First-principles data

alumina [R-3c], Snᵢ migration, corundum, charge state +4
functional: hybrid DFT (HSE06)
remark: 1 of the search's elastic bands or relaxations gave no result, which could hide a lower path; In r2SCAN a form with the displaced host atom further from the guest, or the host further rearranged, lies up to 0.4 eV below the lowest compact form
Em (3D): 3.80 eV

boron nitride, Geᵢ migration, zinc-blende, charge state 0
functional: RPA+ on r²SCAN's orbitals
remark: this method missed its lab check
Em (3D): 6.15 eV